Simulation summary

Q: What does r2SCAN give for Ir-193 Mossbauer data on Zr6IrIn2 [P-62m, hexagonal]?
A: The isomer shift against Ir metal (Ir) is 2.64 mm/s.

Q: What does r2SCAN give for Ir-193 Mossbauer data on Hf2IrB2 [P4/mbm, tetragonal]?
A: The isomer shift against Ir metal (Ir) is 0.92 mm/s.